First-principles data

crystal, space group, theory, contrast of the reticle's dense line/space pattern [%], mask-induced best-focus difference between two pitches [nm]
Ta₅Sn₂Si, "I4/mcm, no. 140", "Meep, on r2SCAN", 97.4, 5.8
Ti₂W, "P3̄m1, no. 164", "Meep, on r2SCAN", 91.6, 15.3